Ag2Sc2HfS6 (P-31m) by HSE06 + SOC => intrinsic charge-carrier density (ni, 900 K) 2.1e+15 cm⁻³
zinc-blende GaP (F-43m), O on P's site next to Zn on Ga's site by HSE06 => metastable (0/-) level relative to the valence band maximum 2.02 eV, metastable (0/-) level's depth below the conduction band minimum 0.21 eV, metastable (-/2-) level relative to the valence band maximum 1.91 eV, metastable (-/2-) level's depth below the conduction band minimum 0.32 eV
Y2Mg3Au9 (C222) by r2SCAN => volume-normalised absorption cross-section of a small spherical particle in water over 400–700 nm 20 μm²/μm³, volume-normalised absorption cross-section of a small spherical particle in water over 700–1350 nm 4.9 μm²/μm³
Ba2SiP2 (P21/c) by r2SCAN + SOC (remark: The undoped crystal's own electrons and holes change the coefficient by 10 μV/K or more up to 10¹⁸ per cm³ at 600 K and up to 10¹⁹ at 900 K, and the second set's often at heavier doping and lower temperature too. Those values, of which some even have their sign reversed, hang on the gap, and on giving electrons and holes the same relaxation time. r2SCAN usually makes a gap too narrow. HSE06 gives these bands a gap of 0.80 eV) => intrinsic thermopower at 300 K -259 uV/K, intrinsic thermopower at 600 K -198 uV/K, intrinsic thermopower at 900 K -187 uV/K
Mn2Al3Si (Fd-3m) by r2SCAN => average QTAIM charge of Mn -1.22 e, average QTAIM charge of Al 1.19 e, average QTAIM charge of Si -1.12 e
BaV2SiO8 (C2/m) by r2SCAN => average QTAIM charge of Ba 1.70 e, average QTAIM charge of V 2.28 e, average QTAIM charge of Si 3.35 e, average QTAIM charge of O -1.20 e
YTeBr (Pmmn) by r2SCAN+rVV10 => electron band mass 0.98 m₀
NiCr3(PO4)4 (Pm) by r2SCAN+U => stiffness coefficient c46 0.8 GPa
CoNi12Ge3 (P4/mmm) by r2SCAN => V/N 10.9 Å^3/atom
non-crystalline 44.9Al2O3-40.6SiO2-14.5ZrO2 (mol%) by r2SCAN with HSE06's shift (remark: a learned potential made the glass) => calculated Tauc band gap 5.899 eV, refractive index n at λ = 633 nm 1.689
ScGeTe3 (P-31m) by HSE06+D3(BJ) => formation enthalpy -0.79 eV atom⁻¹
vanadium(IV) carbonate (P21/c), 600 K by r2SCAN+U => phonon thermal conductivity along the a axis 2.6 W/mK, lattice contribution to the b-axis thermal conductivity 0.99 W/mK, lattice thermal conductivity along the c axis 2.3 W/mK
C8H10Ag2N6O4S (C2/c) by r2SCAN+rVV10 => average QTAIM charge of Ag 0.64 e, average QTAIM charge of C 0.67 e, average QTAIM charge of O -1.42 e, average QTAIM charge of N -1.29 e, average QTAIM charge of H 0.27 e, average QTAIM charge of S 4.04 e
VH2 (111) on a HfB2 (10-11) substrate by r2SCAN+rVV10 => work of separation per unit area 2.59 J/m2, minimum interfacial distance 1.43 Å, interfacial contact potential 0.158 eV
LiSr2Al(CN2)4(110) surface (C2/c), N termination above LiSrC, from the bulk band edges by r2SCAN => E_vac − E_VBM 5.10 eV
La2Al2Pb3Ge (P3m1), under uniaxial strain of -0.8% in the [11-20] direction by PBEsol => ⟨ε⊥⟩ 0.334 %
SiSeS (Ima2) by r2SCAN+rVV10 => F_vib(50 K) 47 meV/atom, F_vib(100 K) 43 meV/atom, F_vib(200 K) 25 meV/atom, F_vib(600 K) -121 meV/atom, F_vib(1000 K) -338 meV/atom
Lu3Ru2Cu (P4/mmm) by r2SCAN => ħω_p 4.97 eV, Fermi-surface rms average of vF 5.69 ×10⁵ m/s, λ × ρ0 12.2 ×10⁻¹⁶ Ω m², lowest free-carrier plasma energy 4.40 eV, max. plasma freq. 5.95 eV, product of bulk resistivity and mean free path (ρ0λ) along the optimal axis 9.30 ×10⁻¹⁶ Ω m²
LaScPt2Si2 (P-3m1) by r2SCAN => calculated E_gap with SO coupling 0.00 eV
bixbyite In2O3 (Ia-3), Sn on In's site next to interstitial H by HSE06 => complex binding energy (energy cost of separating the pair) for Sn_In (q = +1) + H_i (q = +1) -> (Sn_In–H_i) (q = +2) -0.31 eV
Pd8Au2P (Immm) by r2SCAN => average QTAIM charge of Pd 0.01 e, average QTAIM charge of Au -0.20 e, average QTAIM charge of P 0.34 e
C14H16O2 (P21) by r2SCAN+rVV10 shifted to the HSE06 gap => direct optical absorption onset E_onset at 1 μm⁻¹ 5.40 eV, calculated absorption threshold measured from the band-gap energy 0.23 eV, direct optical absorption onset E_onset at 10 μm⁻¹ 5.66 eV, α at 589 nm (direct transitions only) 0.00 per μm, ideal PCE at 0.5 μm absorber thickness (direct transitions only) 0.0 %
K2ReF8 (Pnma) by r2SCAN => Vzz(Re) -19.1 ×10²¹ V/m², (Vxx − Vyy)/Vzz at the Re site 0.45, magnitude of e²qQ/h at the Re site 895 MHz, position of the highest-frequency peak in the rhenium NQR spectrum 259 MHz
Ca4PdO6 (R-3c), holes by HSE06 + SOC => 900 K Seebeck coefficient when doped to 1e+18 carriers per cubic centimeter 853 uV/K, 900 K Seebeck coefficient when doped to 1e+19 carriers per cubic centimeter 655 uV/K, 900 K Seebeck coefficient when doped to 1e+20 carriers per cubic centimeter 457 uV/K, 900 K Seebeck coefficient when doped to 1e+21 carriers per cubic centimeter 260 uV/K
MoVSe2Te2 (P3m1) by rVV10 => DOS within ~0.2 eV of EF 0.213 states/eV per atom, spin polarization P close to the Fermi level -65.76 %, Hill shear modulus 22.56 GPa, E_VRH 57.39 GPa, single-crystal elastic constant C11 121.1 GPa, single-crystal elastic constant C12 35.88 GPa
YCuSi (P4/nmm), substitutional Ga impurity at the Si site, 1-in-8 replacement by r2SCAN => energy of substitution 0.45 eV
Ba3PbV4O14 (P-1) by r2SCAN => energy above the convex hull 0.0 meV/atom, energy of cohesion 5.91 eV atom⁻¹, mass density 4.91 g cm⁻³, SOC-corrected formation energy -2.827 eV atom⁻¹
non-crystalline As10Se60S30 by r2SCAN+rVV10 (remark: a learned potential made the glass) => harmonic vibrational heat capacity per unit mass at 100 K 0.254 J/g·K, harmonic vibrational heat capacity per unit mass at 150 K 0.305 J/g·K, harmonic vibrational heat capacity per unit mass at 200 K 0.334 J/g·K, harmonic vibrational heat capacity per unit mass at 250 K 0.350 J/g·K, harmonic vibrational heat capacity per unit mass at 300 K 0.360 J/g·K, harmonic vibrational heat capacity per unit mass at 400 K 0.371 J/g·K
TiPt7 (I4/mmm), under biaxial strain of +1% in the (001) plane by PBEsol => V/N 15.0 Å^3/atom
Li2AgSn2 (I41/amd) by r2SCAN + SOC (remark: The undoped crystal's own electrons and holes change the coefficient by 10 μV/K or more up to 10²¹ per cm³ at 300 K, up to 10²¹ at 600 K and up to 10²¹ at 900 K, and the second set's often at heavier doping and lower temperature too. Those values hang on the overlap, and on giving electrons and holes the same relaxation time. r2SCAN can close a real gap) => undoped thermopower at 300 K with ∇T along a 5 uV/K, undoped thermopower at 600 K with ∇T along a 9 uV/K, undoped thermopower at 900 K with ∇T along a 13 uV/K, Seebeck coefficient Sc of the undoped material at 300 K 8 uV/K, Seebeck coefficient Sc of the undoped material at 600 K 14 uV/K, Seebeck coefficient Sc of the undoped material at 900 K 19 uV/K
high-temperature monoclinic bismuth phosphate, O interstitial by r2SCAN with HSE06 band edges (remark: further charges may be stable) => number of unpaired electrons in the +1 charge state 1, number of unpaired electrons in the 0 charge state 0.00, number of unpaired electrons in the -2 charge state 0.00
SrPt2In2 (I4/mmm) by r2SCAN => PDOS(EF) of strontium 4d orbitals per eV per atom of Sr 0.41, PDOS(EF) of platinum 5d orbitals per eV per atom of Pt 0.32, PDOS(EF) of indium 5s orbitals per eV per atom of In 0.088, PDOS(EF) of indium 5p orbitals per eV per atom of In 0.48